Q: What does r2SCAN give for Gd₁₂Al₁₇Si₃O₄₅N₃ in P1, triclinic (remark: the magnetic order is undecided)?
A: The maximum local magnetic moment is 6.87 Bohr magnetons, the μ_0M_s is 0.18 T and the energy advantage of parallel spin alignment over the best alternative arrangement is -1 meV per magnetic atom.

Task: estimate the r2SCAN+U result for YNiBO₄ in Pnma, orthorhombic.
Answer: maximum local magnetic moment 1.68 Bohr magnetons, μ_0M_s 0.00 T and energy advantage of parallel spin alignment over the best alternative arrangement -1 meV per magnetic atom

Q: What does r2SCAN give for Y₃Co in Pnma, orthorhombic?
A: The maximum local magnetic moment is 0.99 Bohr magnetons, the μ_0M_s is 0.00 T, the magnitude of the spin polarisation P at the Fermi energy is 0.00 % and the energy advantage of parallel spin alignment over the best alternative arrangement is -19 meV per magnetic atom.

Task: estimate the HSE06 result for La₄W₆O₂₃F in P-1, triclinic.
Answer: maximum local magnetic moment 0.36 Bohr magnetons, μ_0M_s 0.00 T and energy advantage of parallel spin alignment over the best alternative arrangement -12 meV per magnetic atom

Q: What does r2SCAN give for Mn₂FeSn₃ in Cmmm, orthorhombic?
A: The maximum local magnetic moment is 3.32 Bohr magnetons, the μ_0M_s is 0.00 T, the magnitude of the spin polarisation P at the Fermi energy is 0.00 % and the energy advantage of parallel spin alignment over the best alternative arrangement is -8 meV per magnetic atom.

Task: estimate the r2SCAN+rVV10 result for Ba₈Ag₇PbTe₈F₈ in I-4m2, tetragonal (remark: the magnetic order is undecided).
Answer: maximum local magnetic moment 0.14 Bohr magnetons, μ_0M_s 0.01 T and magnitude of the spin polarisation P at the Fermi energy 100 %

Q: What does r2SCAN+rVV10 give for Bi2Zn2Mn3In4Te7Se in Pmm2 (remark: the magnetic order is undecided)?
A: The maximum local magnetic moment is 4.36 Bohr magnetons, the μ_0M_s is 0.00 T and the energy advantage of parallel spin alignment over the best alternative arrangement is -72.8 meV per magnetic atom.

Task: estimate the r2SCAN result for Co2Ti10N5I3 in P-4m2 (remark: the magnetic order is undecided).
Answer: maximum local magnetic moment 1.64 Bohr magnetons, μ_0M_s 0.04 T, magnitude of the spin polarisation P at the Fermi energy 22 % and energy advantage of parallel spin alignment over the best alternative arrangement 0.0 meV per magnetic atom

Q: What does r2SCAN give for NiTiF₆ in R-3, rhombohedral?
A: The maximum local magnetic moment is 1.73 Bohr magnetons, the μ_0M_s is 0.00 T and the energy advantage of parallel spin alignment over the best alternative arrangement is -4 meV per magnetic atom.

Task: estimate the r2SCAN+U result for Sr₂ZnCoO₄ in P2₁/c, monoclinic.
Answer: maximum local magnetic moment 2.42 Bohr magnetons, μ_0M_s 0.00 T and energy advantage of parallel spin alignment over the best alternative arrangement -48 meV per magnetic atom

Task: estimate the r2SCAN result for Zr₂Mn₃Ni in P6₃/mmc, hexagonal.
Answer: maximum local magnetic moment 3.29 Bohr magnetons, μ_0M_s 0.94 T, magnitude of the spin polarisation P at the Fermi energy 51 % and energy advantage of parallel spin alignment over the best alternative arrangement 22 meV per magnetic atom

Task: estimate the r2SCAN result for NaGdTiO₄ in Pbcm, orthorhombic.
Answer: maximum local magnetic moment 6.83 Bohr magnetons, μ_0M_s 0.00 T and energy advantage of parallel spin alignment over the best alternative arrangement -3 meV per magnetic atom

Q: What does r2SCAN give for B20 CoGe in P2₁3, cubic (remark: the magnetic order is undecided)?
A: The maximum local magnetic moment is 0.50 Bohr magnetons, the μ_0M_s is 0.00 T, the magnitude of the spin polarisation P at the Fermi energy is 0.00 % and the energy advantage of parallel spin alignment over the best alternative arrangement is -3 meV per magnetic atom.

Q: What does HSE06 give for Ag₂NiCl₄ in Imma, orthorhombic?
A: The maximum local magnetic moment is 1.70 Bohr magnetons, the μ_0M_s is 0.00 T and the energy advantage of parallel spin alignment over the best alternative arrangement is -2 meV per magnetic atom.

Q: What does r2SCAN give for Mn₃Co₈Si₅ in Pm-3m, cubic?
A: The maximum local magnetic moment is 3.19 Bohr magnetons, the μ_0M_s is 1.15 T, the magnitude of the spin polarisation P at the Fermi energy is 100 % and the energy advantage of parallel spin alignment over the best alternative arrangement is 90 meV per magnetic atom.

Task: estimate the r2SCAN result for TmMn₂O₅ in Pbam, orthorhombic (remark: 4f moments left out).
Answer: maximum local magnetic moment 3.14 Bohr magnetons, μ_0M_s 0.00 T and energy advantage of parallel spin alignment over the best alternative arrangement -33 meV per magnetic atom

Task: estimate the r2SCAN+U result for CoFe₃In₃SnO₁₂ in P6₃mc, hexagonal.
Answer: maximum local magnetic moment 3.81 Bohr magnetons, μ_0M_s 0.00 T and energy advantage of parallel spin alignment over the best alternative arrangement -152 meV per magnetic atom

Task: estimate the r2SCAN result for CsMn(CN)₃ in Fm-3m, cubic.
Answer: maximum local magnetic moment 1.36 Bohr magnetons, μ_0M_s 0.09 T, magnitude of the spin polarisation P at the Fermi energy 100 % and energy advantage of parallel spin alignment over the best alternative arrangement 16 meV per magnetic atom

Q: What does r2SCAN give for B2 TiCo in Pm-3m, cubic?
A: The maximum local magnetic moment is 1.40 Bohr magnetons, the μ_0M_s is 0.39 T, the magnitude of the spin polarisation P at the Fermi energy is 66 % and the energy advantage of parallel spin alignment over the best alternative arrangement is 84 meV per magnetic atom.

Task: estimate the r2SCAN result for MnScN₂ in P4/nmm, tetragonal.
Answer: maximum local magnetic moment 3.18 Bohr magnetons, μ_0M_s 0.00 T, magnitude of the spin polarisation P at the Fermi energy 0.00 % and energy advantage of parallel spin alignment over the best alternative arrangement -69 meV per magnetic atom

Q: What does r2SCAN give for LaLuMn₄Ge₄ in P4/mmm, tetragonal?
A: The maximum local magnetic moment is 3.56 Bohr magnetons, the μ_0M_s is 0.00 T, the magnitude of the spin polarisation P at the Fermi energy is 0.00 % and the energy advantage of parallel spin alignment over the best alternative arrangement is -106 meV per magnetic atom.

Task: estimate the r2SCAN result for La₂ScSi₂ in P4/mbm, tetragonal (remark: the magnetic order is undecided).
Answer: maximum local magnetic moment 0.15 Bohr magnetons, μ_0M_s 0.04 T, magnitude of the spin polarisation P at the Fermi energy 10 % and energy advantage of parallel spin alignment over the best alternative arrangement 3 meV per magnetic atom

Q: What does r2SCAN give for Fe₃Ni₂₄Ge₅ in Pm-3m, cubic?
A: The maximum local magnetic moment is 3.26 Bohr magnetons, the μ_0M_s is 0.63 T, the magnitude of the spin polarisation P at the Fermi energy is 52 % and the energy advantage of parallel spin alignment over the best alternative arrangement is 38 meV per magnetic atom.

Q: What does r2SCAN give for Gd2ScGe2 in P4/mbm (remark: the magnetic order is undecided)?
A: The maximum local magnetic moment is 7.22 Bohr magnetons, the μ_0M_s is 0.78 T, the magnitude of the spin polarisation P at the Fermi energy is 44 % and the energy advantage of parallel spin alignment over the best alternative arrangement is -11 meV per magnetic atom.